According to r2SCAN, NbMo$_3$ (Fm$\bar{3}$m, No. 225) has a net magnetic moment of 0.00 μB/formula unit. According to r2SCAN, RuFeNi4 (Pmmm, #47) (remark: another spin order may be lower) has a net magnetic moment of 5.26 μB/formula unit. At the r2SCAN level, La$_2$MgZn$_3$ (P$\bar{3}$m1, No. 164) shows a net magnetic moment of 0.00 μB/formula unit. At the r2SCAN level, WMo$_2$N (Pmma, No. 51) shows a net magnetic moment of 0.00 μB/formula unit. At the r2SCANh level, Li4MgMnN4 (Pmmn) shows a net magnetic moment of 0.00 μB/formula unit. According to PBEsol, FeRuO$_4$ (Imm2, No. 44) has a net magnetic moment of 0.00 μB/formula unit. According to r2SCAN+rVV10, LaPt$_3$ (Pm$\bar{3}$m, No. 221) has a net magnetic moment of 0.00 μB/formula unit. According to r2SCAN, LaAgPoO (P4/nmm, No. 129) has a net magnetic moment of 0.00 μB/formula unit.